Computed values

Crystal & Symmetry & Theory & Cell volume (20 atoms) [Å³] \\
\hline
SrEuIr$_{4}$Ge$_{4}$ & Cmmm & hybrid DFT (HSE06) & 373.9 \\